Simulation summary

When the lanthanum rhodium boride LaRh3B2 (P6/mmm, #191) is calculated with DFT-r2SCAN, the average linear CTE at 100 K is 6.4 ×10⁻⁶ K⁻¹, the average linear CTE at 200 K is 9.4 ×10⁻⁶ K⁻¹, the average linear CTE at 300 K is 10.7 ×10⁻⁶ K⁻¹, the average linear CTE at 400 K is 11.2 ×10⁻⁶ K⁻¹, the average linear CTE at 500 K is 11.6 ×10⁻⁶ K⁻¹ and the average linear CTE at 700 K is 11.8 ×10⁻⁶ K⁻¹. We ran r²SCAN+rVV10 on CoSi(100) (P213) on top of Bi2Te2Se(0001) (R-3m) (remark: this method failed a lab check: work of separation) and found that its interfacial work of separation is 0.75 J/m^2. We ran rSCAN on wurtzite CdS ((10-10)-plane biaxial strain: -2%) and found that its computed lowest direct bandgap is 1.490 eV. When unstrained CdS (P63mc) is measured, the band gap is 2.5 eV (298 K). When the Mg-Ni-In compound Mg2Ni3In (P63/mmc, #194) is calculated with HSE12s, the density of states within about 0.4 eV of the Fermi energy is 0.427 states/eV per atom. When the La-Y-Ag compound La3YAg4 (P4/mmm, #123) is calculated with DFT-r2SCAN, the DOS at EF is 0.76 per eV per atom. When the Sr-Ca-Ni compound SrCaNi3 (P3m1, #156) is calculated with r²SCAN+rVV10, the plasma frequency is 3.30 eV, the square root of the mean-square Fermi velocity is 3.88 ×10⁵ m/s, the λ × ρ0 is 19.5 ×10⁻¹⁶ Ω m², the lowest free-carrier plasma energy is 2.69 eV, the max. plasma freq. is 3.56 eV and the ρλ product along the best axis is 16.0 ×10⁻¹⁶ Ω m². We ran DFT-r2SCAN on the Ti-W-Rh compound TiW2Rh9 (P4/mmm, #123) and found that its shear modulus μ is 168 GPa, its elastic modulus is 423 GPa, its ν is 0.25, its density is 13.2 g cm⁻³, its bulk modulus is 287 GPa and its universal anisotropy index A^U is 0.28. We ran DFT-HSE06 on a complex of Si substituting for Al and an Al vacancy in rhombohedral perovskite AlLaO3 and found that its M_tot (q = -2) is 0 Bohr magnetons. When a random alloy of FeRhMnAl (I4mm) is calculated with DFT-r2SCAN, the mean magnitude of ms(Fe) inside atomic spheres is 2.55 Bohr magnetons, the mean magnitude of ms(Rh) inside atomic spheres is 0.06 Bohr magnetons and the mean magnitude of ms(Mn) inside atomic spheres is 3.57 Bohr magnetons. We ran DFT-HSE06 on the francium protactinium bromide Fr2PaBr6 (Fm-3m, #225) and found that its computed lowest direct bandgap is 3.31 eV. When the rubidium europium fluoride RbEu4F10 (I4/mmm, #139) is calculated with DFT-r2SCAN, the DOS at EF is 1.08 per eV per atom. We ran r²SCAN+U+rVV10 on the sodium iron chloride Na3Fe2Cl8 (C2/m, #12) (remark: has imaginary modes; without LO-TO splitting) and found that its top zone-centre optical mode is 342 1/cm.